DFT results

* Fe₃La₄O₁₂ in No. 10: r2SCAN+U cell volume V (19 atoms) 234.8 Å³
* CsBa2UO5 in Immm: r2SCAN+U cell volume V (18 atoms) 365.4 Å³
* Ca3Cu in Pnma: r2SCAN cell volume V 521.6 Å³, number of atoms in the cell 16
* Al₆NiCu₂Co₃ in No. 6: SG4 cell volume V (Z = 1) 142.5 Å³, volume per atom 11.88 Å³